Calculated properties

ordered W0.5Mo0.5Te2 (P21/m)
functional: PBE+D3(BJ)
unit-cell volume: 293.3 Å³
number of atoms in the cell: 12

Ta2VCAs (Cmcm)
functional: PBE
conventional cell volume (20 atoms): 280.6 Å³

PbB2ZrS5O (P1)
functional: LDA
conventional cell volume (Z = 1): 190.4 Å³
volume per atom: 19.04 Å³

Cu3Ag (Pmmn)
functional: BEEF-vdW
unit-cell volume (8 atoms): 111.7 Å³
volume per atom: 13.96 Å³

HfZr2V2N5 (R-3m)
functional: PBEsol
unit cell volume (hexagonal axes): 311.8 Å³
number of atoms in the cell: 30

GeC2As4 (Pn-3m)
functional: PET-OMat-S (machine-learned potential)
conventional cell volume: 1070 Å³
number of atoms in the cell: 14
volume per atom: 76.44 Å³

Ta3NbP4 (C2)
functional: PBEsol
unit-cell volume: 247.8 Å³
number of formula units Z: 2

Ba2Sr2Pd (P4/mmm)
functional: r2SCAN
conventional cell volume (5 atoms): 250.3 Å³

AgMg2SrSi (I4mm)
functional: r2SCAN
unit-cell volume: 235.3 Å³
number of atoms in the cell: 10

α-gallium(III) oxide (R-3c)
functional: GFN1-xTB (tight binding)
unit cell volume (hexagonal axes): 312.7 Å³
number of formula units Z: 6

Sc2GeSnO6 (R3)
functional: SevenNet-0 (machine-learned potential)
unit cell volume (hexagonal axes, 30 atoms): 387.4 Å³

VLiNa2Br6 (R3)
functional: r²SCAN+U+rVV10
cell volume V (hexagonal axes, Z = 3): 774.3 Å³

SnGe6C (Cm)
functional: HSE06
unit cell volume: 335.1 Å³
number of formula units Z: 2
volume per atom: 20.95 Å³

aluminum diboride (P6/mmm)
functional: rVV10
conventional cell volume (Z = 1): 25.74 Å³

Zn4Ni2Na2O7 (P42/mnm)
functional: PBE+U
unit cell volume (Z = 2): 381.0 Å³

AlYLa2O6 (P4/mmm)
functional: PBEsol
unit-cell volume: 132.1 Å³
number of formula units Z: 1

Au2In2SnSb (Amm2)
functional: PBEsol
unit cell volume (Z = 4): 583.6 Å³
volume per atom: 24.32 Å³

MgZrIrTl (F-43m)
functional: PET-OMat-S (machine-learned potential)
unit cell volume (16 atoms): 297.9 Å³

NbMoS4 (P2/m)
functional: r²SCAN+D3(BJ)
unit-cell volume: 112.6 Å³
number of formula units Z: 1

AlGa2BP4 (Cm)
functional: PBEsol
volume of the unit cell: 284.8 Å³
number of formula units Z: 2

Ga2BaSiSe6 (P1)
functional: r2SCAN
unit-cell volume (10 atoms): 269.3 Å³
volume per atom: 26.93 Å³

In5Ni (I4/mcm)
functional: MACE-MPA-0 (machine-learned potential)
volume of the unit cell: 548.7 Å³
number of atoms in the cell: 24

Pd3NiSr2As4 (P-4m2)
functional: r2SCAN
unit cell volume: 194.5 Å³
number of atoms in the cell: 10
volume per atom: 19.45 Å³

Bi16Se3 (R-3m)
functional: optB88-vdW
unit-cell volume (hexagonal axes, 57 atoms): 1989 Å³

AuZr2Sc (P4mm)
functional: r2SCAN
cell volume: 86.72 Å³
number of atoms in the cell: 4

Cd4Zn2SSe5 (P3m1)
functional: Stillinger-Weber (force field)
cell volume: 305.4 Å³
number of atoms in the cell: 12

Al2Co3W (P4/mmm)
functional: HSE06
conventional cell volume (Z = 1): 69.29 Å³

calcium zinc oxysulfide (P63mc)
functional: MACE-MPA-0 (machine-learned potential)
unit cell volume (Z = 2): 141.5 Å³
volume per atom: 17.68 Å³

NiPdIrTa (I-4m2)
functional: HSE06
cell volume (Z = 2): 112.7 Å³

Be2LiKP2 (C2/m)
functional: vdW-DF2
unit-cell volume: 215.5 Å³
number of formula units Z: 2
volume per atom: 17.96 Å³

ordered Mg0.25Zn0.75O (P-43m)
functional: LDA
volume of the conventional unit cell: 91.47 Å³
number of atoms in the cell: 8

Hf4Ta4GaSi3 (P2)
functional: PBEsol
volume of the conventional unit cell: 204.6 Å³
number of atoms in the cell: 12